Simulation summary

When NiPd2In3 in P3m1 is calculated with r2SCAN, the volume of the conventional unit cell is 110.9 Å³ and the number of atoms in the cell is 6. When intermetallic MoFe₂Al in #225 is calculated with r2SCAN (remark: doubtful: the cell isn't fully relaxed), the volume of the conventional unit cell (Z = 4) is 196.4 Å³. When intermetallic Ti₃Ag₄ in #139 is calculated with PBEsol, the volume of the conventional unit cell (14 atoms) is 230.0 Å³. We ran EAM (force field) on intermetallic Co₇Pb in #139 and found that its volume of the conventional unit cell is 214.3 Å³, its number of atoms in the cell is 16 and its volume per atom is 13.39 Å³. When CoPt₃Ni₂Si₃ (cobalt platinum nickel silicide) in #156 is calculated with PBE, the volume of the conventional unit cell is 132.7 Å³, the number of formula units Z is 1 and the volume per atom is 14.75 Å³. We ran PBE on ZrSiO₄ in #65 and found that its volume of the conventional unit cell is 126.4 Å³ and its number of atoms in the cell is 12. When orthorhombic CdP₂ is calculated with PET-OMat-S (machine-learned potential), the volume of the conventional unit cell is 287.8 Å³ and the number of formula units Z is 4. We ran r2SCAN on intermetallic SrCaAg in #12 and found that its volume of the conventional unit cell is 425.9 Å³, its number of formula units Z is 4 and its volume per atom is 35.49 Å³. When W₁₀C₉ (tungsten carbide) in #166 is calculated with r2SCAN, the volume of the conventional unit cell (hexagonal axes, 57 atoms) is 611.0 Å³. We ran PET-MAD-S 1.6 (machine-learned potential) on Zr₂Ti₄CuAgN₂ in #139 and found that its volume of the conventional unit cell is 298.5 Å³ and its number of atoms in the cell is 20. When Ga₂Al₃Ge₃Te₄ in #31 is calculated with r²SCAN+rVV10, the volume of the conventional unit cell (24 atoms) is 667.7 Å³. We ran PET-MAD-S 1.6 (machine-learned potential) on SrAl2Ge2 in P-3m1 and found that its volume of the conventional unit cell (Z = 1) is 116.0 Å³ and its volume per atom is 23.20 Å³. When LaNbO₄ (lanthanum niobium oxide) in #65 is calculated with PBEsol, the volume of the conventional unit cell is 174.2 Å³, the number of formula units Z is 2 and the volume per atom is 14.52 Å³. When Y4CoPd3Sb4 in P-43m is calculated with r²SCAN+rVV10, the volume of the conventional unit cell (12 atoms) is 274.9 Å³ and the volume per atom is 22.91 Å³. When VZr₂Se₆ (vanadium zirconium selenide) in #162 is calculated with HSE06+D3(BJ), the volume of the conventional unit cell (9 atoms) is 199.9 Å³. When Pb₈Se₅STe₂ in #22 is calculated with PET-OMat-S (machine-learned potential), the volume of the conventional unit cell is 1984 Å³, the number of formula units Z is 4 and the volume per atom is 31.00 Å³. When Ca(ClO₄)₂ in #82 is calculated with r2SCAN, the volume of the conventional unit cell is 283.8 Å³, the number of formula units Z is 2 and the volume per atom is 12.90 Å³. We ran AM05 on FeSb₂ (iron antimonide) in #140 and found that its volume of the conventional unit cell (12 atoms) is 226.8 Å³. When Zr4AuP in P4/mcc is calculated with PBEsol, the volume of the conventional unit cell (Z = 2) is 229.6 Å³ and the volume per atom is 19.14 Å³. We ran LDA on Ti7TaC4 in R3m and found that its volume of the conventional unit cell (hexagonal axes) is 459.9 Å³, its number of atoms in the cell is 36 and its volume per atom is 12.77 Å³. We ran r²SCAN+rVV10 on BaSe₃ (barium selenide) in #113 and found that its volume of the conventional unit cell is 225.4 Å³, its number of formula units Z is 2 and its volume per atom is 28.17 Å³. When ZrWSe₄ (zirconium tungsten selenide) in #10 is calculated with vdW-DF3-opt2, the volume of the conventional unit cell is 132.3 Å³ and the number of atoms in the cell is 6. We ran PET-OMAD-S (machine-learned potential) on Zn2STe in P3m1 and found that its volume of the conventional unit cell is 93.99 Å³ and its number of atoms in the cell is 4. When ordered ZnTe₀.₅Se₀.₅ in #160 is calculated with r2SCAN, the volume of the conventional unit cell (hexagonal axes, 12 atoms) is 307.7 Å³.